Computed values

compound	symmetry	functional	remark	result
HfZr2Ag	P4/mmm	SevenNet-0 (machine-learned potential)	doubtful: it relaxed to a cell whose proportions differ from the given one's by over 8%	conventional cell volume 87.70 Å³; number of formula units Z 1
C3HfZr2	P3m1	HSE06	-	conventional cell volume 97.13 Å³; number of formula units Z 1
Mg3B4	R-3m	rev-vdW-DF2	-	conventional cell volume (hexagonal axes, 21 atoms) 236.9 Å³
Ag2MgSnS4	Pc	r²SCAN+rVV10	-	conventional cell volume 377.4 Å³; number of formula units Z 2
HgPSb	P3m1	r2SCAN	doubtful: it relaxed to a cell whose proportions differ from the given one's by over 8%	conventional cell volume (Z = 1) 76.38 Å³; volume per atom 25.46 Å³
F6Li2Zr	P-31m	r²SCAN+rVV10	-	conventional cell volume (9 atoms) 96.93 Å³
HfO8V3	C2/m	r2SCAN	-	conventional cell volume 250.3 Å³; number of atoms in the cell 24; volume per atom 10.43 Å³
TiTa2	P-3m1	EAM (force field)	-	conventional cell volume 53.68 Å³; number of formula units Z 1
AgFeSb	P4/nmm	PBEsol	-	conventional cell volume 106.3 Å³; number of formula units Z 2; volume per atom 17.72 Å³
AlAsRu2	P21	r2SCAN	-	conventional cell volume 113.5 Å³; number of atoms in the cell 8; volume per atom 14.19 Å³
AgGaO2	P3m1	SevenNet-l3i5 (machine-learned potential)	-	conventional cell volume 55.44 Å³; number of formula units Z 1; volume per atom 13.86 Å³
HgPb2Te4Zn	P2/m	PBEsol	-	conventional cell volume 231.3 Å³; number of atoms in the cell 8; volume per atom 28.91 Å³